According to optB86b-vdW, orthorhombic Sc3Bi2Se (Immm, no. 71) has an average DOS within approximately ±0.2 eV of the Fermi level of 0.441 states/eV per atom.
According to PBEsol, trigonal Pr2O3 (P-3m1, no. 164) (-2.4% (11-20) biaxial strain) has an average DOS within approximately ±0.2 eV of the Fermi level of 2.200 states/eV per atom, a DOS spin polarization near EF of 100 %, a largest atomic spin magnetic moment of 1.854 μB, an E_strain of 9.568 meV/atom and an average of the two in-plane principal stresses (tension taken as positive) of -4.481 GPa.
According to r²SCAN, orthorhombic B5PBi2Sb2 (Imm2, no. 44) has an average DOS within approximately ±0.2 eV of the Fermi level of 0.024 states/eV per atom.
According to PBEsol, Au4Cu (I4/mmm) has an average DOS within approximately ±0.2 eV of the Fermi level of 0.272 states/eV per atom, a polycrystalline shear modulus in the Voigt-Reuss-Hill approximation of 28.15 GPa, an isotropic Young's modulus in the Voigt–Reuss–Hill (VRH) scheme of 80.14 GPa, a polycrystalline Poisson's ratio ν (Hill average) of 0.423, a longitudinal wave velocity of the polycrystalline aggregate of 3.447 km s⁻¹ and a polycrystalline shear wave velocity of 1.258 km s⁻¹.
According to HSE06, tetragonal TiPd2Sn (I4/mmm, no. 139) has an average DOS within approximately ±0.2 eV of the Fermi level of 0.352 states/eV per atom and a mean Fermi velocity ⟨vF⟩ of 3.640 10⁵ m/s.
At the r²SCAN+rVV10 level, orthorhombic ordered SnSe0.5Te0.5 (Pmn2_1, no. 31) (using the Ge2SeTe cell parameters) shows an average DOS within approximately ±0.2 eV of the Fermi level of 0.057 states/eV per atom.
At the PBEsol level, FeSi2 (Fm-3m) (+2.4% biaxial strain in the (001) plane) shows an average DOS within approximately ±0.2 eV of the Fermi level of 0.851 states/eV per atom, a mean Fermi velocity ⟨vF⟩ of 4.089 10⁵ m/s, an E_strain of 5.914 meV/atom and an average of the two in-plane principal stresses (tension taken as positive) of 3.781 GPa.
At the PBEsol level, tetragonal Pb2MnNSb (P4/mmm, no. 123) (using the Pb2CaNSb cell parameters) shows an average DOS within approximately ±0.2 eV of the Fermi level of 0.441 states/eV per atom, a DOS spin polarization near EF of -14.35 % and a largest atomic spin magnetic moment of 4.235 μB.